Calculated properties

Crystal, Symmetry, Theory, Remark, Result
LaHf2Ir2, "I4/mmm, #139", PET-OMAD-S (machine-learned potential), -, volume of the unit cell 219.7 Å³; number of formula units Z 2
tetragonal AgO, -, PET-OMAD-S (machine-learned potential), -, volume of the unit cell (32 atoms) 423.1 Å³
Cr2Ru3Ga, "P4/mmm, #123", SevenNet-0 (machine-learned potential), -, volume of the unit cell 79.53 Å³; number of formula units Z 1
CsLu7S11, "Cmce, #64", revPBE+D3, -, volume of the unit cell (152 atoms) 3707 Å³
orthorhombic Ag2SO4, -, PBE, -, volume of the unit cell (56 atoms) 826.0 Å³
Cu2ZnIn2Se2S3, Cm, r²SCAN, -, volume of the unit cell (Z = 2) 443.0 Å³; volume per atom 22.15 Å³
SiGa, "F-43m, #216", PBEsol, -, volume of the unit cell 173.8 Å³; number of formula units Z 4
MgTaNi2, P4/mmm, SevenNet-l3i5 (machine-learned potential), -, volume of the unit cell (4 atoms) 59.63 Å³; volume per atom 14.91 Å³
PtNi2Co3, P4/mmm, PET-OMat-S (machine-learned potential), -, volume of the unit cell (Z = 1) 70.74 Å³; volume per atom 11.79 Å³
CoNiGeSi, "Pm, #6", PBE, -, volume of the unit cell (Z = 2) 102.2 Å³
In3Ga2As3PSb, "Cm, #8", r²SCAN, -, volume of the unit cell 1077 Å³; number of formula units Z 4
Y8Ag2Ga, C2/m, MACE-MPA-0 (machine-learned potential), -, volume of the unit cell 610.4 Å³; number of formula units Z 2
Fe3Cl8, "C2/m, #12", r2SCAN+U+rVV10, -, volume of the unit cell (Z = 2) 554.2 Å³; volume per atom 25.19 Å³
B2PN, "I-42d, #122", r²SCAN, -, volume of the unit cell (Z = 4) 137.6 Å³
Cu2GaScTe4, "I-4, #82", MACE-MPA-0 (machine-learned potential), -, volume of the unit cell (16 atoms) 476.2 Å³
Ru4Al3Ge, "Im-3m, #229", PET-OMAD-S (machine-learned potential), -, volume of the unit cell 210.1 Å³; number of atoms in the cell 16; volume per atom 13.13 Å³
Ca4PS2, Cmcm, r2SCAN+rVV10, -, volume of the unit cell 699.7 Å³; number of atoms in the cell 28; volume per atom 24.99 Å³
Ag5Al, "Cm, #8", r²SCAN, -, volume of the unit cell 202.6 Å³; number of formula units Z 2
Ag2PtMoTe6, "P-1, #2", r2SCAN+rVV10, -, volume of the unit cell (Z = 4) 1084 Å³
LaRe3Si2, "P6/mmm, #191", PBEsol, -, volume of the unit cell 102.3 Å³; number of formula units Z 1; volume per atom 17.05 Å³
LuScInN3, "Imm2, #44", PBEsol, -, volume of the unit cell (Z = 2) 147.2 Å³
In5P2As3, "R3m, #160", GFN1-xTB (tight binding), -, volume of the unit cell (hexagonal axes) 822.0 Å³; number of formula units Z 3; volume per atom 27.40 Å³
BaSrZr2O6, "Imm2, #44", PBEsol, doubtful, volume of the unit cell (20 atoms) 283.5 Å³
Na3ClI2, "P-3m1, #164", PET-MAD-S 1.6 (machine-learned potential), -, volume of the unit cell 175.0 Å³; number of atoms in the cell 6